First-principles data

Li3CuU2S6 (P-1) | HSE06 | calculated least direct gap 2.19 eV
orthorhombic sodium cerium molybdenum oxide NaCeMoO4 (Imma, orthorhombic) | HSE06 | calculated least direct gap 1.96 eV
TaVGe2 (Cmcm) | r2SCAN | volume 15.7 Å³ per atom
cubic Tl2CuAsCl6 (Fm-3m, cubic) | r2SCAN | energy above hull 28 meV/atom | cohesive energy 2.79 eV/atom | density 5.13 g/cm³ | formation energy with spin-orbit coupling -0.874 eV/atom
orthorhombic La2Fe9Al intermetallic (Cmmm, orthorhombic) | r2SCAN | states at the Fermi level per eV per atom of its element (La 5d) 0.55 | states at the Fermi level per eV per atom of its element (La 4f) 0.073 | states at the Fermi level per eV per atom of its element (Fe 3d) 0.79 | states at the Fermi level per eV per atom of its element (Al 3p) 0.34
monoclinic CdSiO3, -1% strain applied along the [010] axis | PBEsol+D3 | mean electron effective mass 0.37 electron masses
monoclinic La2P4O13 (C2/c, monoclinic) | r2SCAN | rms displacement along one axis at 0 K (La) 0.033 Å | rms displacement along one axis at 0 K (P) 0.042 Å | rms displacement along one axis at 0 K (O) 0.062 Å
cubic barium magnesium tungsten oxide Ba2MgWO6 (Fm-3m, cubic), keeping the Ba2CdWO6 lattice | HSE06+BSE | binding energy of the lowest direct exciton 1.068 eV | refractive index at 589 nm with excitons 2.213
Ge3N4 (P31c), Si on N's site, site 6c at 0.0 0.68 0.04, in equilibrium with the phases into which the crystal would decompose | r2SCAN with HSE06 band edges | formation energy with Fermi level in mid gap 6.92 eV
orthorhombic cobalt ruthenium silicide CoRuSi (Pnma, orthorhombic) | r2SCAN | mean Bader charge (Co) 0.02 e | mean Bader charge (Ru) -0.74 e | mean Bader charge (Si) 0.72 e
triclinic AlGaNP (P1, triclinic) | r2SCAN | volume 15.3 Å³ per atom
TmP5 (P21/m), electrons | HSE06 | Seebeck coefficient at 600 K (doping 1e+18 per cm³) -507 μV/K | Seebeck coefficient at 600 K (doping 1e+19 per cm³) -313 μV/K | Seebeck coefficient at 600 K (doping 1e+20 per cm³) -133 μV/K
Pr2Br5 (P21/m) | r2SCAN+rVV10 | formation energy -2.11 eV per atom
monoclinic manganese protactinium titanium oxide MnPaTiO6 (C2/c, monoclinic) | r2SCAN+U | hole mass (at 7° from the normal to the ab plane) 1.4 m_e | hole mass (along b) 2.6 m_e | hole mass (at 7° from a) 2.8 m_e
2H-AgGaO2 | r2SCAN | mean Bader basin volume (Ag) 17.8 Å³ | mean Bader basin volume (Ga) 7.0 Å³ | mean Bader basin volume (O) 11.5 Å³
corundum-type Mg4Ta2O9, v_O, 6f site at (0.29, 0, 0.25) | DD-RSH-CAM (remark: further charges may be stable) | transition level above valence band (+2/+1) 4.61 eV | transition level below conduction band (+2/+1) 3.25 eV | transition level above valence band (+1/0) 5.06 eV | transition level below conduction band (+1/0) 2.81 eV